Computed values

Formula & Space group & Theory & Root-mean-square displacement of Ag along one axis at 0 K [Å] & Root-mean-square displacement of Ge along one axis at 0 K [Å] & Root-mean-square displacement of F along one axis at 0 K [Å] \\
\hline
AgGeF$_{5}$ & C2/c & r²SCAN & 0.049 & 0.041 & 0.068 \\